* (SCl3)(ICl4) (space group Cm): r2SCAN+rVV10 atomic volume 31.2 A^3/atom
* Zn4TeSSe2 (space group P3m1), superlattice period 2 + 2: Stillinger-Weber (force field) atomic volume 23.7 A^3/atom